First-principles data

Task: estimate the r2SCAN+U result for BiCoSbO6 in P42nm, #102 (at 600 K).
Answer: Λ_median of heat-carrying phonons 31 nm, median v_g of heat-carrying phonons 3.1 km/s and median lifetime of heat-carrying phonons 8.7 ps

Task: estimate the r2SCAN+rVV10 result for AsSeI in P21/c, #14 (at 300 K).
Answer: Λ_median of heat-carrying phonons 11 nm, median v_g of heat-carrying phonons 1.3 km/s and median lifetime of heat-carrying phonons 8.1 ps

Task: estimate the r²SCAN result for KBPO4F in Cc (at 600 K).
Answer: Λ_median of heat-carrying phonons 1.4 nm, median v_g of heat-carrying phonons 2.6 km/s and median lifetime of heat-carrying phonons 0.60 ps

Q: What does r²SCAN give for β-Zr2O(PO4)2 (at 600 K)?
A: The Λ_median of heat-carrying phonons is 11 nm, the median v_g of heat-carrying phonons is 3.4 km/s and the median lifetime of heat-carrying phonons is 2.1 ps.

Task: estimate the r²SCAN result for ReAlGe in I4mm (at 300 K).
Answer: Λ_median of heat-carrying phonons 58 nm, median v_g of heat-carrying phonons 3.0 km/s and median lifetime of heat-carrying phonons 19 ps

Q: What does r2SCAN+rVV10 give for BaAl4Se7 in Pc, #7 (at 300 K)?
A: The Λ_median of heat-carrying phonons is 1.5 nm, the median v_g of heat-carrying phonons is 0.91 km/s and the median lifetime of heat-carrying phonons is 2.1 ps.

Q: What does r²SCAN give for CuSiAsS in R3m (at 300 K)?
A: The Λ_median of heat-carrying phonons is 170 nm, the median v_g of heat-carrying phonons is 2.9 km/s and the median lifetime of heat-carrying phonons is 45 ps.

Task: estimate the r2SCAN+rVV10 result for RbFeSe2 in C2/c (at 300 K).
Answer: Λ_median of heat-carrying phonons 6.9 nm, median v_g of heat-carrying phonons 1.6 km/s and median lifetime of heat-carrying phonons 4.2 ps

Task: estimate the r2SCAN+rVV10 result for BaAu2SiTe4 in I222, #23 (at 300 K).
Answer: Λ_median of heat-carrying phonons 5.1 nm, median v_g of heat-carrying phonons 1.0 km/s and median lifetime of heat-carrying phonons 5.4 ps

Q: What does r²SCAN give for Sr3Ge2O7 in I4/mmm, #139 (at 300 K)?
A: The Λ_median of heat-carrying phonons is 32 nm, the median v_g of heat-carrying phonons is 3.6 km/s and the median lifetime of heat-carrying phonons is 8.7 ps.

Q: What does r²SCAN give for Ga2(SeO3)3 in P63/m, #176 (at 300 K)?
A: The Λ_median of heat-carrying phonons is 64 nm, the median v_g of heat-carrying phonons is 2.8 km/s and the median lifetime of heat-carrying phonons is 22 ps.

Task: estimate the r2SCAN+rVV10 result for La4N2Te3 in C2/m, #12 (at 300 K).
Answer: Λ_median of heat-carrying phonons 12 nm, median v_g of heat-carrying phonons 1.6 km/s and median lifetime of heat-carrying phonons 8.5 ps

Q: What does r²SCAN give for CaIn2TiO6 in R3, #146 (at 300 K)?
A: The Λ_median of heat-carrying phonons is 76 nm, the median v_g of heat-carrying phonons is 3.4 km/s and the median lifetime of heat-carrying phonons is 19 ps.

Task: estimate the r²SCAN result for gamma-CuMoO4 (at 300 K).
Answer: Λ_median of heat-carrying phonons 29 nm, median v_g of heat-carrying phonons 2.7 km/s and median lifetime of heat-carrying phonons 9.8 ps

Q: What does r²SCAN give for K2B2S7 in C2/c, #15 (at 600 K)?
A: The Λ_median of heat-carrying phonons is 6.3 nm, the median v_g of heat-carrying phonons is 2.2 km/s and the median lifetime of heat-carrying phonons is 2.7 ps.

Task: estimate the r2SCAN+U result for CrVF6 in R-3, #148 (at 600 K).
Answer: Λ_median of heat-carrying phonons 11 nm, median v_g of heat-carrying phonons 3.7 km/s and median lifetime of heat-carrying phonons 3.0 ps